First-principles data

compound  symmetry  case  theory  remark  result
monoclinic Cd3ZnS3Se  Pm, No. 6  -  r2SCAN meta-GGA  -  reciprocal of the direction-averaged inverse hole effective mass 0.401 m_e
MgZn4Se3Te2  R3m  -  r2SCAN+rVV10  -  reciprocal of the direction-averaged inverse hole effective mass 0.369 m_e
AlO  Imm2  -2% biaxial strain in the (010) plane  r2SCAN meta-GGA  -  reciprocal of the direction-averaged inverse hole effective mass 1.270 m_e; E_strain 9.936 meV per atom; average in-plane normal stress (+ tensile, − compressive) -5.448 GPa
orthorhombic PbClI  Pnma, No. 62  -  DFT-LDA  doubtful  reciprocal of the direction-averaged inverse hole effective mass 1.633 m_e
cotunnite hafnium dioxide  Pnma, No. 62  +1.5% biaxial strain in the (001) plane  r2SCAN meta-GGA  -  reciprocal of the direction-averaged inverse hole effective mass 1.163 m_e; E_strain 5.841 meV per atom; average in-plane normal stress (+ tensile, − compressive) 6.453 GPa
orthorhombic Na2TlInI4  Imma, No. 74  -  r2SCAN meta-GGA  -  reciprocal of the direction-averaged inverse hole effective mass 1.327 m_e
PbCdSe2  P3m1  at 6 GPa  DFT (PBEsol)  -  reciprocal of the direction-averaged inverse hole effective mass 0.636 m_e
tetragonal CsCaBi  P4/nmm, No. 129  at 3 GPa  GLLB-SC  doubtful  reciprocal of the direction-averaged inverse hole effective mass 1.149 m_e
tetragonal β-bismuth trioxide  -  -0.5% biaxial strain in the (001) plane  SCAN  doubtful  reciprocal of the direction-averaged inverse hole effective mass 2.534 m_e
rhombohedral K2InYI6  R3, No. 146  -  DFT (PBEsol)  -  reciprocal of the direction-averaged inverse hole effective mass 0.952 m_e
tetragonal Rb2CsNbO4  I-42m, No. 121  +4.5% shear strain between [001] and [100]  DFT (PBEsol)  doubtful  reciprocal of the direction-averaged inverse hole effective mass 2.914 m_e
rhombohedral BaCaBiBr  R-3m, No. 166  -3% uniaxial strain along [1-100]  DFT (PBEsol)  -  reciprocal of the direction-averaged inverse hole effective mass 1.152 m_e; E_strain 3.115 meV per atom; stress along the uniaxial loading direction (positive for tension) -0.828 GPa
monoclinic RuAsS  P2_1, No. 4  on the lattice of RuAsSe  r2SCAN meta-GGA  doubtful  reciprocal of the direction-averaged inverse hole effective mass 1.786 m_e
Mg3Sn2ZnO6  P4mm  at 3 GPa  r2SCAN+D3(BJ)  -  reciprocal of the direction-averaged inverse hole effective mass 1.728 m_e
trigonal Sn2PtS6  P-31m, No. 162  -  r2SCAN meta-GGA  doubtful  reciprocal of the direction-averaged inverse hole effective mass 1.351 m_e
rhombohedral Pb7SSe5Te  R3m, No. 160  -  DFT (PBEsol)  doubtful: the gap is so narrow that the bands may be inverted  reciprocal of the direction-averaged inverse hole effective mass 0.099 m_e
orthorhombic YSc2AlN4  Pmmm, No. 47  -  r2SCAN meta-GGA  -  reciprocal of the direction-averaged inverse hole effective mass 0.396 m_e
orthorhombic ordered Sr0.75Ca0.25O  Cmmm, No. 65  -  MS-PBEl  -  reciprocal of the direction-averaged inverse hole effective mass 0.904 m_e
hexagonal LiInC  P6_3/mmc, No. 194  -  DFT (PBEsol)  doubtful: the gap is so narrow that the bands may be inverted  reciprocal of the direction-averaged inverse hole effective mass 0.092 m_e
rhombohedral CuAgAl2O4  R-3m, No. 166  1 + 1 superlattice  BLYP  doubtful  reciprocal of the direction-averaged inverse hole effective mass 1.378 m_e
orthorhombic Ga2SeTe2  Imm2, No. 44  +1.5% uniaxial strain along [100]  DFT (PBEsol)  doubtful  reciprocal of the direction-averaged inverse hole effective mass 0.280 m_e
HfZr3S4Se4  P3m1  -  rev-vdW-DF2  -  reciprocal of the direction-averaged inverse hole effective mass 0.291 m_e
rhombohedral Cd3SnSeTe3  R3m, No. 160  -  r2SCAN meta-GGA  -  reciprocal of the direction-averaged inverse hole effective mass 0.492 m_e
C16H8F2N2S2  P21/c  -  r2SCAN+D3(BJ)  -  reciprocal of the direction-averaged inverse hole effective mass 1.509 m_e